DFT results

LuTiO3 in Pnma, No. 62, at 300 kelvin | r2SCAN+U | lattice heat conductivity 4.4 W m⁻¹ K⁻¹ | phonon thermal conductivity of the isotopically pure crystal 4.5 W m⁻¹ K⁻¹ | phonon thermal conductivity for a grain size of 100 nm 3.2 W m⁻¹ K⁻¹ | thermal diffusivity α (lattice only) 1.5 mm²/s | CV 2.90 MJ/(m³ K) | anharmonic linewidth/frequency (heat-capacity-weighted, %) 2.5
Sr2CoSi2O7 in P-421m, No. 113, at 300 kelvin | r2SCAN+U | phononic part of the thermal conductivity for heat flow along the crystallographic a axis 2.2 W m⁻¹ K⁻¹ | κ_lat (b axis) 2.2 W m⁻¹ K⁻¹ | κL,c 1.9 W m⁻¹ K⁻¹
AgIn2AsS2 in I-4m2, No. 119, at 300 kelvin | r2SCAN+rVV10 | phononic part of the thermal conductivity for heat flow along the crystallographic a axis 1.8 W m⁻¹ K⁻¹ | κ_lat (b axis) 1.8 W m⁻¹ K⁻¹ | κL,c 0.67 W m⁻¹ K⁻¹
Sr2TmRuO6 in P21/c, No. 14, at 600 kelvin | r²SCAN | phononic part of the thermal conductivity for heat flow along the crystallographic a axis 1.8 W m⁻¹ K⁻¹ | κ_lat (b axis) 1.9 W m⁻¹ K⁻¹ | κL,c 1.9 W m⁻¹ K⁻¹